Computed values

When intermetallic La<sub>2</sub>Ni<sub>2</sub>In [#127] (+1.2% equibiaxial strain in (100)) is calculated with DFT-r2SCAN, the density of states within about 0.2 eV of the Fermi energy is 0.687 states/eV per atom, the strain energy per atom is 1.614 meV atom⁻¹ and the half-trace of the in-plane stress tensor (compression negative) is 1.027 GPa.
We ran DFT-PBEsol on intermetallic Ti<sub>2</sub>Mn<sub>3</sub>Fe [#166] (fixed Sc<sub>2</sub>Mn<sub>3</sub>Fe cell) and found that its density of states within about 0.2 eV of the Fermi energy is 1.049 states/eV per atom, its spin polarization near the Fermi level is -2.85 % and its largest on-site spin moment is 1.702 Bohr magnetons.